LaYBi [P4/nmm]
functional: DFT (PBEsol)
conventional cell volume (Z = 2): 188.5 Å³

orthorhombic ZnGeN<sub>2</sub>
functional: SOGGA11
conventional cell volume (16 atoms): 181.2 Å³

TlAuSnF<sub>6</sub> [P3m1]
functional: AM05
conventional cell volume: 144.3 Å³
number of atoms in the cell: 9

AlN [F-43m]
functional: TPSS
conventional cell volume: 84.43 Å³
number of atoms in the cell: 8